First-principles data

With r²SCAN, we obtain for the 119Sn Mössbauer resonance in SnV₂Ta (P4/mmm, No. 123) an isomer shift against CaSnO3 or SnO2 (Sn) of 1.38 mm/s, a quadrupole splitting (Sn) of -0.51 mm/s, a field gradient Vzz (Sn) of 6.10 ×10²¹ V/m² and a field gradient's asymmetry (Sn) of 0.00. With r²SCAN, we obtain for the 119Sn Mössbauer resonance in SnZn₄Au₄ (I4/m, No. 87) an isomer shift against CaSnO3 or SnO2 (Sn) of 2.89 mm/s, a quadrupole splitting (Sn) of 0.03 mm/s, a field gradient Vzz (Sn) of -0.37 ×10²¹ V/m² and a field gradient's asymmetry (Sn) of 0.00.